Computed values

r2SCAN+rVV10 predicts that C₁₈H₂₀N₂S₂ in P1̄, #2 has a volume of the unit cell (42 atoms) of 387.2 Å³. TM gives InAlMo₂O₈ in P3̄m1, #164 a volume of the unit cell (12 atoms) of 188.2 Å³. vdW-DF-cx predicts that BaHgI in R-3m has a volume of the unit cell (hexagonal axes, 18 atoms) of 687.4 Å³ and a volume per atom of 38.19 Å³. DFT-r2SCAN predicts that Ti₄NbAlTe₂ in C2/m, #12 has a volume of the unit cell (32 atoms) of 568.0 Å³. DFT-PBEsol predicts that Mg₅BeS₃Se₃ in P3m1, #156 has a volume of the unit cell (12 atoms) of 273.5 Å³. DFT-PBEsol predicts that Pb2TiTaO6 in P4/mmm has a volume of the unit cell of 127.0 Å³ and a number of formula units Z of 1. PET-OMat-S (machine-learned potential) gives LuAu₂In₂ in I4/mmm, #139 a volume of the unit cell of 227.9 Å³ and a number of atoms in the cell of 10. r2SCAN+rVV10 gives In₇As₅S₃ in Cm, #8 a volume of the unit cell of 831.9 Å³ and a number of atoms in the cell of 30. r2SCAN+rVV10 gives IrSb2 in P21/c a volume of the unit cell of 265.4 Å³ and a number of formula units Z of 4. DFT-r2SCAN predicts that BaMg₂Zn₂ in I4/mmm, #139 has a volume of the unit cell of 260.6 Å³, a number of formula units Z of 2 and a volume per atom of 26.06 Å³. r2SCAN+rVV10 predicts that MgInAlO4 in R3m has a volume of the unit cell (hexagonal axes) of 232.6 Å³ and a number of formula units Z of 3. DFT-PBE gives BiPb2NbO6 in Pmm2 a volume of the unit cell (10 atoms) of 177.2 Å³.